DFT results

Compound	Space group	Functional	Result
NaB15	Imma	r2SCAN meta-GGA	volume of the conventional unit cell (Z = 4) 505.6 Å³
Zn8SeS3Te4	C2	r2SCAN meta-GGA	volume of the conventional unit cell 772.1 Å³; number of atoms in the cell 32
Fe6Ti4O15	P-1	r²SCAN+U	volume of the conventional unit cell (Z = 2) 525.5 Å³; volume per atom 10.51 Å³
ScBr2Cl	P1	PET-OMat-S+D3(BJ) (machine-learned potential)	volume of the conventional unit cell (8 atoms) 230.2 Å³
CaCoCrWSe6	P3m1	r2SCAN meta-GGA	volume of the conventional unit cell (Z = 1) 212.9 Å³; volume per atom 21.29 Å³
Pb2SnTiO6	I4mm	GGA-PBEsol	volume of the conventional unit cell (20 atoms) 258.5 Å³
AgAuZn2	P4/mmm	r2SCAN meta-GGA	volume of the conventional unit cell (4 atoms) 62.20 Å³; volume per atom 15.55 Å³
Sr8RuPt3	Pm-3m	MACE-MPA-0 (machine-learned potential)	volume of the conventional unit cell 409.3 Å³; number of formula units Z 1